{"formula": "Co4CuAl5", "sg": "P4/mmm, No. 123", "xc": "PET-OMat-S (machine-learned potential)", "unit cell volume [Å³]": 119.4, "number of formula units Z": 1}
{"formula": "hexagonal close-packed Re", "xc": "PBE+rVV10L", "cell volume [Å³]": 29.73, "number of atoms in the cell": 2}
{"formula": "GaVO4", "sg": "Cmcm, No. 63", "xc": "DFT-r2SCAN", "volume of the conventional unit cell [Å³]": 274.8, "number of atoms in the cell": 24}
{"formula": "RhSc3S6", "sg": "R-3, No. 148", "xc": "DFT-PBEsol", "volume of the conventional unit cell (hexagonal axes, Z = 3) [Å³]": 570.1, "volume per atom [Å³]": 19.00}
{"formula": "BaIn2", "sg": "Imma, No. 74", "xc": "MACE-MPA-0 (machine-learned potential)", "cell volume V (12 atoms) [Å³]": 396.5, "volume per atom [Å³]": 33.04}
{"formula": "KInSe", "sg": "Cmcm, No. 63", "xc": "DFT-PBEsol", "unit cell volume (12 atoms) [Å³]": 369.7}
{"formula": "BaGa4", "sg": "I4/mmm, No. 139", "xc": "DFT-r2SCAN", "unit-cell volume [Å³]": 223.7, "number of formula units Z": 2}
{"formula": "Hf2Sb", "sg": "Fmmm, No. 69", "xc": "DFT-r2SCAN", "volume of the conventional unit cell (24 atoms) [Å³]": 525.4}
{"formula": "Co2NiGe2", "sg": "R3m", "xc": "r²SCAN-L", "unit cell volume (hexagonal axes) [Å³]": 180.2, "number of atoms in the cell": 15}
{"formula": "AgTe2", "sg": "Pa-3, No. 205", "xc": "r²SCAN+rVV10", "cell volume V [Å³]": 337.1, "number of atoms in the cell": 12, "volume per atom [Å³]": 28.09}
{"formula": "Mg2NiSi2", "sg": "C2/m, No. 12", "xc": "DFT-r2SCAN", "volume of the unit cell (20 atoms) [Å³]": 315.0}
{"formula": "ZnY2SnN4", "sg": "I-42m, No. 121", "xc": "DFT-PBEsol", "cell volume [Å³]": 248.7, "number of formula units Z": 2}
{"formula": "loellingite FeAs2", "xc": "rev-vdW-DF2", "cell volume (Z = 2) [Å³]": 92.86, "volume per atom [Å³]": 15.48}
{"formula": "TaTiSi2", "sg": "Cmmm, No. 65", "xc": "PET-MAD-S 1.6 (machine-learned potential)", "cell volume V (Z = 2) [Å³]": 121.2, "volume per atom [Å³]": 15.15}
{"formula": "NaZn2AlSeS3", "sg": "Cm, No. 8", "xc": "DFT-HSE06", "cell volume V (16 atoms) [Å³]": 353.5}
{"formula": "CdIn2SiO6", "sg": "P-6m2", "xc": "DFT-r2SCAN", "conventional cell volume (10 atoms) [Å³]": 127.5, "volume per atom [Å³]": 12.75}
{"formula": "ordered Cs0.5Rb0.5BrF2", "sg": "R-3m, No. 166", "xc": "DFT-PBEsol", "cell volume (hexagonal axes) [Å³]": 528.2, "number of atoms in the cell": 24}
{"formula": "MgGeO3", "sg": "P21/m, No. 11", "xc": "rev-vdW-DF2", "unit cell volume (10 atoms) [Å³]": 122.5}
{"formula": "Sr4TeS3", "sg": "R-3m", "xc": "r²SCAN+rVV10", "unit cell volume (hexagonal axes) [Å³]": 706.8, "number of formula units Z": 3}
{"formula": "CaScP", "sg": "P4/nmm, No. 129", "xc": "r²SCAN+rVV10", "cell volume V [Å³]": 130.9, "number of formula units Z": 2}
{"formula": "Zn5Te4Se", "sg": "I-4, No. 82", "xc": "r²SCAN+rVV10", "conventional cell volume [Å³]": 537.6, "number of formula units Z": 2, "volume per atom [Å³]": 26.88}
{"formula": "gahnite (ZnAl2O4)", "xc": "MACE-MPA-0 (machine-learned potential)", "volume of the conventional unit cell [Å³]": 547.0, "number of formula units Z": 8}
{"formula": "RhNi3Al4", "sg": "Im-3m, No. 229", "xc": "LAK", "unit cell volume [Å³]": 200.7, "number of atoms in the cell": 16}
{"formula": "Ni(BrO3)2", "sg": "P21, No. 4", "xc": "r²SCAN+U", "unit cell volume (Z = 4) [Å³]": 507.2, "volume per atom [Å³]": 14.09}
{"formula": "La2RuAlO6", "sg": "P4/mmm", "xc": "DFT-PBEsol", "volume of the conventional unit cell (Z = 1) [Å³]": 114.5}
{"formula": "C2H4O2SSe", "sg": "Pc", "xc": "rVV10", "unit cell volume (20 atoms) [Å³]": 231.3}
{"formula": "Mg3Sb2", "sg": "P-3m1", "xc": "revTPSS", "unit cell volume [Å³]": 130.6, "number of formula units Z": 1, "volume per atom [Å³]": 26.12}
{"formula": "Pb3Sn2CdTe6", "sg": "C2/m", "xc": "DFT-PBEsol", "conventional cell volume (24 atoms) [Å³]": 751.3}
{"formula": "Gd2Sn2O7", "sg": "Fd-3m, No. 227", "xc": "PET-OMat-S (machine-learned potential)", "conventional cell volume [Å³]": 1185, "number of formula units Z": 8}
{"formula": "ZrNiAgAl", "sg": "P-6m2, No. 187", "xc": "DFT-r2SCAN", "cell volume V (8 atoms) [Å³]": 131.9}
{"formula": "CsLaTiO4", "sg": "P21/m, No. 11", "xc": "DFT-HSE06", "conventional cell volume (14 atoms) [Å³]": 308.8}
{"formula": "SrAg2GaGe", "sg": "I4mm, No. 107", "xc": "SevenNet-0 (machine-learned potential)", "volume of the conventional unit cell [Å³]": 223.3, "number of formula units Z": 2, "volume per atom [Å³]": 22.33}